DFT results

1. trigonal PdPt2S6 (No. 164), temperature: 300: Boltzmann equation in r²SCAN+rVV10 mean lattice thermal conductivity at 300 K by the Boltzmann equation in r2SCAN 86.82 W/(m K)
2. double perovskite La2MgPtO6: Boltzmann equation in r²SCAN mean lattice thermal conductivity at 300 K by the Boltzmann equation in r2SCAN 5.03 W/(m K), ratio of the best direction's lattice thermal conductivity to the worst's at 300 K by the Boltzmann equation in r2SCAN 1.30, lattice thermal conductivity in its worst direction at 300 K by the Boltzmann equation in r2SCAN 4.26 W/(m K)
3. hexagonal NaTaS2 (No. 194), temperature: 300: Boltzmann equation in r²SCAN mean lattice thermal conductivity at 300 K by the Boltzmann equation in r2SCAN 19.27 W/(m K)
4. CaZnNBr (Cmcm), temperature: 300: Boltzmann equation in r²SCAN mean lattice thermal conductivity at 300 K by the Boltzmann equation in r2SCAN 6.88 W/(m K)
5. hexagonal CaGaAlAs2 (No. 186), temperature: 300, grain: 50: Boltzmann equation in r²SCAN+rVV10 mean lattice thermal conductivity at 300 K by the Boltzmann equation in r2SCAN 8.27 W/(m K), lattice thermal conductivity in its worst direction at 300 K by the Boltzmann equation in r2SCAN 5.17 W/(m K), ratio of the best direction's lattice thermal conductivity to the worst's at 300 K by the Boltzmann equation in r2SCAN 1.90, mean width of the phonons, as a share of their frequency, at 300 K by the Boltzmann equation in r2SCAN 0.7 %, share of the lattice thermal conductivity that is tunnelling between modes at 300 K by the Boltzmann equation in r2SCAN 1 %, lattice thermal conductivity in r2SCAN with dispersion forces at 300 K in grains of 50 nm 4.4 W/(m K)